DFT results

[r2SCAN+U] Fe15Ge8O36 (space group #2): E_form = -1.75 eV/atom
[r2SCAN+rVV10] LiPaRb2Te4 (space group #10): E_form = -1.15 eV/atom
[revTPSS] L12 FeNi3 (space group Pm-3m): E_form = -0.09 eV/atom
[MS-PBEl] Pd5V (space group #65) (remark: doubtful: it includes the strain energy of another functional's geometry): E_form = -0.26 eV/atom
[RPA@r2SCAN] Ni2AlSi2 (space group P-3m1): E_form = -0.32 eV/atom
[r2SCAN+rVV10] Br6RbSmTl2 (space group #146): E_form = -1.61 eV/atom
[DFT (r2SCAN)] MoS8TaVZr (space group #25) (remark: doubtful: it includes the strain energy of another functional's geometry): E_form = -1.16 eV/atom
[r2SCAN+U] SrV3(BO3)4 (space group P1): E_form = -2.71 eV/atom
[hybrid DFT (HSE06)] N2Ni3Y3Zn2 (space group #166): E_form = -0.45 eV/atom
[DFT (r2SCAN)] B3Ga7 (space group #12): E_form = 0.08 eV/atom
[DFT (r2SCAN)] InMg2Sr8 (space group #44): E_form = -0.11 eV/atom
[DFT (r2SCAN)] N16Nb15Ru (space group #42): E_form = -1.18 eV/atom